r²SCAN gives Sc2MoAlGa2 [C2/m] an average distance from Al to its 6 nearest neighbors of 2.650 Å and an average distance from Ga to its 6 nearest neighbors of 2.656 Å.